First-principles data

| Crystal | Space group | Method | Result | expt. |
|---|---|---|---|---|
| cubic Cs2NaInH6 | Fm-3m | r2SCAN | density ρ 3.92 g/cm3; energy relative to competing phases 3 meV per atom; cohesive energy 2.10 eV per atom | - |
| MgVReO7 | P21 | r2SCAN | density ρ 3.63 g/cm3; energy relative to competing phases 112 meV per atom; cohesive energy 5.60 eV per atom | - |
| orthorhombic CuVO4 | Imma | r2SCAN+U | density ρ 4.54 g/cm3; energy relative to competing phases 76 meV per atom | - |
| monoclinic KCdGeF7 | C2 | r2SCAN | density ρ 4.29 g/cm3; energy relative to competing phases 15 meV per atom; cohesive energy 3.95 eV per atom | - |
| FeB-type HfSi | Pnma | r2SCAN | density ρ 10.14 g/cm3; energy relative to competing phases -84 meV per atom; cohesive energy 6.37 eV per atom; electronic DOS g(EF) 0.19 per eV per atom | density 10.27 g/cm³ (FeB type) |
| triclinic Na3Sc(BO3)2 | P-1 | r2SCAN | density ρ 2.90 g/cm3; cohesive energy 5.73 eV per atom | - |
| hexagonal Sc3IrPt2Sn3 | P-62m | r2SCAN | density ρ 10.27 g/cm3; energy relative to competing phases -13 meV per atom; cohesive energy 5.52 eV per atom; electronic DOS g(EF) 0.32 per eV per atom | - |
| rhombohedral Na2AgFe3O6 | R-3m | r2SCAN+U | density ρ 5.14 g/cm3; energy relative to competing phases -1 meV per atom | - |
| hexagonal TiCdB | P63/mmc | r2SCAN | density ρ 6.73 g/cm3; energy relative to competing phases 3 meV per atom; cohesive energy 4.57 eV per atom; electronic DOS g(EF) 0.35 per eV per atom | - |
| tetragonal LiYb2F5 | I41/a | r2SCAN | density ρ 7.81 g/cm3; energy relative to competing phases 168 meV per atom; cohesive energy 4.88 eV per atom | - |
| hexagonal Ta2MoB6 | P6/mmm | r2SCAN | density ρ 10.70 g/cm3; electronic DOS g(EF) 0.32 per eV per atom | - |
| rhombohedral PbMn(BO3)2 | R-3 | r2SCAN+U | density ρ 5.89 g/cm3 | - |
| monoclinic ordered Ba0.5Ca0.5Cl4 | P2/m | r2SCAN+rVV10 | density ρ 2.68 g/cm3; energy relative to competing phases 69 meV per atom; cohesive energy 3.26 eV per atom | - |
| rock salt PbTe | Fm-3m | r2SCAN+rVV10 | density ρ 8.13 g/cm3; energy relative to competing phases -282 meV per atom; cohesive energy 3.29 eV per atom | density 8.16 g/cm³ (altaite, 293 K), cohesive energy 2.41 eV per atom (heats of formation) |
| Li2LaCu2Si2 | R-3m | r2SCAN | density ρ 4.59 g/cm3; energy relative to competing phases 20 meV per atom; cohesive energy 3.90 eV per atom; electronic DOS g(EF) 0.28 per eV per atom | - |
| tetragonal BaU2O7 | I4/mmm | r2SCAN+rVV10 | density ρ 8.35 g/cm3; energy relative to competing phases 136 meV per atom; cohesive energy 6.69 eV per atom | - |
| cubic ordered Zn0.75Cd0.25Te | P-43m | PBEsol | density ρ 5.761 g/cm3; mean nearest-neighbor separation 2.660 angstrom; lattice parameter a 6.180 angstrom; Cd–neighbour distance averaged over the 4 closest atoms 2.779 angstrom; Zn–neighbour distance averaged over the 4 closest atoms 2.643 angstrom | - |
| orthorhombic K2IrO3 | Immm | r2SCAN | density ρ 5.16 g/cm3; energy relative to competing phases 13 meV per atom; cohesive energy 4.20 eV per atom; electronic DOS g(EF) 0.18 per eV per atom | - |
| cubic ScCo4Cu | F-43m | r2SCAN | density ρ 7.51 g/cm3; cohesive energy 4.55 eV per atom; electronic DOS g(EF) 0.736 per eV per atom | - |
| monoclinic LiGa(TeO3)2 | P21/c | r2SCAN | density ρ 5.93 g/cm3; energy relative to competing phases 64 meV per atom; cohesive energy 4.07 eV per atom | - |
| rhombohedral ThUP2 | R-3m | PBE | density ρ 9.43 g/cm3; energy relative to competing phases 3 meV per atom; cohesive energy 6.16 eV per atom; electronic DOS g(EF) 1.04 per eV per atom | - |
| orthorhombic Cs2PtHgCd | Immm | r2SCAN | density ρ 7.49 g/cm3; cohesive energy 1.95 eV per atom; electronic DOS g(EF) 0.389 per eV per atom | - |
| Nd2Zn3P4 | P63/mmc | r2SCANh | density ρ 5.27 g/cm3 | - |
| trigonal Pb2(BO3)Br | P321 | r2SCAN+rVV10 | density ρ 6.46 g/cm3; energy relative to competing phases -4 meV per atom; cohesive energy 5.01 eV per atom | - |
| trigonal Gd2SnS2Br4 | P-3m1 | r2SCAN+rVV10 | density ρ 4.96 g/cm3; energy relative to competing phases 79 meV per atom; cohesive energy 4.42 eV per atom | - |
| cubic Li2AgSn | F-43m | r2SCAN | density ρ 5.70 g/cm3; energy relative to competing phases -28 meV per atom; cohesive energy 2.69 eV per atom; electronic DOS g(EF) 0.26 per eV per atom | - |
| trigonal MnCoGa | P3m1 | r2SCAN | density ρ 8.24 g/cm3; cohesive energy 3.79 eV per atom; electronic DOS g(EF) 0.48 per eV per atom | - |
| rhombohedral CsBr2Cl | R3m | r2SCAN+rVV10 | density ρ 4.01 g/cm3; energy relative to competing phases 14 meV per atom; cohesive energy 2.48 eV per atom | - |
| LuOCl | P4/nmm | r2SCAN | density ρ 7.77 g/cm3; energy relative to competing phases 69 meV per atom; cohesive energy 6.10 eV per atom | - |
| cubic Pt3ZnGa8 | Pm-3m | PBEsol | density ρ 9.61 g/cm3; electronic DOS g(EF) 0.39 per eV per atom | - |
| orthorhombic La4Mg2NiAl3 | Immm | r2SCAN | density ρ 4.55 g/cm3; energy relative to competing phases 111 meV per atom; cohesive energy 3.74 eV per atom; electronic DOS g(EF) 0.78 per eV per atom | - |
| tetragonal HgAu2I4 | I41/a | PBE | density ρ 2.44 g/cm3; energy relative to competing phases 17 meV per atom; cohesive energy 1.80 eV per atom | - |